[r2SCAN] Fe₄₂B₃₃Co₂₅ metallic glass (remark: a learned potential made the glass): specific heat capacity in the harmonic approximation at 100 K = 0.222 J g⁻¹ K⁻¹, specific heat capacity in the harmonic approximation at 150 K = 0.331 J g⁻¹ K⁻¹, specific heat capacity in the harmonic approximation at 200 K = 0.404 J g⁻¹ K⁻¹, specific heat capacity in the harmonic approximation at 250 K = 0.454 J g⁻¹ K⁻¹, specific heat capacity in the harmonic approximation at 300 K = 0.488 J g⁻¹ K⁻¹, specific heat capacity in the harmonic approximation at 400 K = 0.529 J g⁻¹ K⁻¹
[r2SCAN+rVV10] amorphous Si37Ta34Hf29 oxide (remark: a learned potential made the glass): specific heat capacity in the harmonic approximation at 500 K = 0.423 J g⁻¹ K⁻¹, specific heat capacity in the harmonic approximation at 600 K = 0.442 J g⁻¹ K⁻¹
[r2SCAN+rVV10] amorphous Si56Ca32Y12 oxide (remark: a learned potential made the glass): specific heat capacity in the harmonic approximation at 500 K = 0.837 J g⁻¹ K⁻¹, specific heat capacity in the harmonic approximation at 600 K = 0.880 J g⁻¹ K⁻¹
[r2SCAN+rVV10] a-HfO₂-La₂O₃ (molar ratio 78:22) (remark: a learned potential made the glass): specific heat capacity in the harmonic approximation at 500 K = 0.331 J g⁻¹ K⁻¹, specific heat capacity in the harmonic approximation at 600 K = 0.340 J g⁻¹ K⁻¹
[r2SCAN+rVV10] a-Si₀.₁₇C₀.₁₅N₀.₁₈H₀.₅ (ρ = 1.943 g/cm³) (remark: a learned potential made the glass): specific heat capacity in the harmonic approximation at 100 K = 0.333 J g⁻¹ K⁻¹, specific heat capacity in the harmonic approximation at 150 K = 0.550 J g⁻¹ K⁻¹, specific heat capacity in the harmonic approximation at 200 K = 0.742 J g⁻¹ K⁻¹, specific heat capacity in the harmonic approximation at 250 K = 0.915 J g⁻¹ K⁻¹, specific heat capacity in the harmonic approximation at 300 K = 1.07 J g⁻¹ K⁻¹, specific heat capacity in the harmonic approximation at 400 K = 1.33 J g⁻¹ K⁻¹
[r2SCAN] Fe₆₇B₂₀W₈Zr₅ metallic glass (remark: a learned potential made the glass): specific heat capacity in the harmonic approximation at 500 K = 0.400 J g⁻¹ K⁻¹, specific heat capacity in the harmonic approximation at 600 K = 0.407 J g⁻¹ K⁻¹
[r2SCAN+rVV10] amorphous Si62B38 oxynitride with 30% N (remark: a learned potential made the glass; the cells have voids): specific heat capacity in the harmonic approximation at 100 K = 0.243 J g⁻¹ K⁻¹, specific heat capacity in the harmonic approximation at 150 K = 0.398 J g⁻¹ K⁻¹, specific heat capacity in the harmonic approximation at 200 K = 0.536 J g⁻¹ K⁻¹, specific heat capacity in the harmonic approximation at 250 K = 0.657 J g⁻¹ K⁻¹, specific heat capacity in the harmonic approximation at 300 K = 0.762 J g⁻¹ K⁻¹, specific heat capacity in the harmonic approximation at 400 K = 0.928 J g⁻¹ K⁻¹
[r2SCAN+rVV10] a-Si₀.₂₁C₀.₄₅N₀.₂₆H₀.₀₈ (ρ = 2.887 g/cm³) (remark: a learned potential made the glass; the alloy has partly unmixed): specific heat capacity in the harmonic approximation at 100 K = 0.138 J g⁻¹ K⁻¹, specific heat capacity in the harmonic approximation at 150 K = 0.288 J g⁻¹ K⁻¹, specific heat capacity in the harmonic approximation at 200 K = 0.442 J g⁻¹ K⁻¹, specific heat capacity in the harmonic approximation at 250 K = 0.588 J g⁻¹ K⁻¹, specific heat capacity in the harmonic approximation at 300 K = 0.721 J g⁻¹ K⁻¹, specific heat capacity in the harmonic approximation at 400 K = 0.939 J g⁻¹ K⁻¹
[r2SCAN] Fe₆₁B₂₉Ti₁₀ metallic glass (remark: a learned potential made the glass): specific heat capacity in the harmonic approximation at 500 K = 0.550 J g⁻¹ K⁻¹, specific heat capacity in the harmonic approximation at 600 K = 0.562 J g⁻¹ K⁻¹
[r2SCAN] amorphous Mo72Ti16Ta12 (remark: a learned potential made the glass; some cells are partly ordered): specific heat capacity in the harmonic approximation at 100 K = 0.162 J g⁻¹ K⁻¹, specific heat capacity in the harmonic approximation at 150 K = 0.204 J g⁻¹ K⁻¹, specific heat capacity in the harmonic approximation at 200 K = 0.223 J g⁻¹ K⁻¹, specific heat capacity in the harmonic approximation at 250 K = 0.233 J g⁻¹ K⁻¹, specific heat capacity in the harmonic approximation at 300 K = 0.239 J g⁻¹ K⁻¹, specific heat capacity in the harmonic approximation at 400 K = 0.245 J g⁻¹ K⁻¹
[r2SCAN+rVV10] amorphous Zr75Ba25 oxide (remark: a learned potential made the glass): specific heat capacity in the harmonic approximation at 100 K = 0.181 J g⁻¹ K⁻¹, specific heat capacity in the harmonic approximation at 150 K = 0.267 J g⁻¹ K⁻¹, specific heat capacity in the harmonic approximation at 200 K = 0.333 J g⁻¹ K⁻¹, specific heat capacity in the harmonic approximation at 250 K = 0.379 J g⁻¹ K⁻¹, specific heat capacity in the harmonic approximation at 300 K = 0.413 J g⁻¹ K⁻¹, specific heat capacity in the harmonic approximation at 400 K = 0.454 J g⁻¹ K⁻¹
[r2SCAN+rVV10] amorphous SiO₂/ZnO-doped SnO₂ (12 mol% SiO₂ and 8 mol% ZnO) (remark: a learned potential made the glass): specific heat capacity in the harmonic approximation at 500 K = 0.476 J g⁻¹ K⁻¹, specific heat capacity in the harmonic approximation at 600 K = 0.494 J g⁻¹ K⁻¹
[r2SCAN+rVV10] a-Al₂O₃-TiO₂-BaO (molar ratio 51.5:28.8:19.7) (remark: a learned potential made the glass): specific heat capacity in the harmonic approximation at 100 K = 0.218 J g⁻¹ K⁻¹, specific heat capacity in the harmonic approximation at 150 K = 0.348 J g⁻¹ K⁻¹, specific heat capacity in the harmonic approximation at 200 K = 0.458 J g⁻¹ K⁻¹, specific heat capacity in the harmonic approximation at 250 K = 0.548 J g⁻¹ K⁻¹, specific heat capacity in the harmonic approximation at 300 K = 0.618 J g⁻¹ K⁻¹, specific heat capacity in the harmonic approximation at 400 K = 0.713 J g⁻¹ K⁻¹
[r2SCAN+rVV10] a-B₀.₆C₀.₀₇H₀.₃₃ (ρ = 1.481 g/cm³) (remark: a learned potential made the glass; the alloy has partly unmixed): specific heat capacity in the harmonic approximation at 500 K = 2.07 J g⁻¹ K⁻¹, specific heat capacity in the harmonic approximation at 600 K = 2.28 J g⁻¹ K⁻¹
[r2SCAN+rVV10] a-Al₂O₃-Ta₂O₅-TiO₂ (molar ratio 30:23.8:46.2) (remark: a learned potential made the glass): specific heat capacity in the harmonic approximation at 500 K = 0.564 J g⁻¹ K⁻¹, specific heat capacity in the harmonic approximation at 600 K = 0.589 J g⁻¹ K⁻¹
[r2SCAN+rVV10] a-SiO₂-MgO-Al₂O₃ (molar ratio 57.7:39.2:3.1) (remark: a learned potential made the glass): specific heat capacity in the harmonic approximation at 100 K = 0.272 J g⁻¹ K⁻¹, specific heat capacity in the harmonic approximation at 150 K = 0.444 J g⁻¹ K⁻¹, specific heat capacity in the harmonic approximation at 200 K = 0.585 J g⁻¹ K⁻¹, specific heat capacity in the harmonic approximation at 250 K = 0.700 J g⁻¹ K⁻¹, specific heat capacity in the harmonic approximation at 300 K = 0.792 J g⁻¹ K⁻¹, specific heat capacity in the harmonic approximation at 400 K = 0.926 J g⁻¹ K⁻¹